Calculated properties

Nb₄SiTe₄ [Pbam, No. 55] / r2SCAN+rVV10 / rms displacement at 298 K (Nb, a) 0.080 Å / rms displacement at 298 K (Nb, b) 0.082 Å / rms displacement at 298 K (Nb, c) 0.070 Å / rms displacement at 298 K (Si, a) 0.080 Å / rms displacement at 298 K (Si, b) 0.080 Å / rms displacement at 298 K (Si, c) 0.065 Å
CsAuSe3 [C2/c] / r2SCAN+rVV10 / rms displacement at 298 K (Se, a) 0.153 Å / rms displacement at 298 K (Se, b) 0.179 Å / rms displacement at 298 K (Se, c) 0.160 Å
Y₃Mg₂TiS₈ [R3̄m, No. 166] / DFT (r2SCAN) / rms displacement at 298 K (S, c) 0.093 Å / rms displacement at 298 K (S, perpendicular to c) 0.099 Å
CaIn₂SnTe₄ [P2/m, No. 10] / r2SCAN+rVV10 / rms displacement at 298 K (Ca, a) 0.123 Å / rms displacement at 298 K (Ca, b) 0.116 Å / rms displacement at 298 K (Ca, c) 0.122 Å / rms displacement at 298 K (In, a) 0.135 Å / rms displacement at 298 K (In, b) 0.131 Å / rms displacement at 298 K (In, c) 0.135 Å